Formula, Space group, Functional, Result
C13H10BrN3O3, P-1, r2SCAN+rVV10, energy above hull 274 meV/atom; cohesive energy 5.12 eV/atom; density 1.90 g/cm³
monoclinic CaH₂At₂, "C2/m, no. 12", r2SCAN+rVV10, energy above hull 19 meV/atom; density 4.80 g/cm³; formation energy with spin-orbit coupling -0.841 eV/atom
monoclinic K₃NaAg₂Sb₂, "Pm, no. 6", r2SCAN+rVV10, energy above hull 15 meV/atom; cohesive energy 2.43 eV/atom; density 3.95 g/cm³; formation energy with spin-orbit coupling -0.451 eV/atom
tetragonal Ag₂FeGeS₄, "I4̄, no. 82", r²SCAN, energy above hull 0.0 meV/atom; cohesive energy 3.65 eV/atom; density 4.58 g/cm³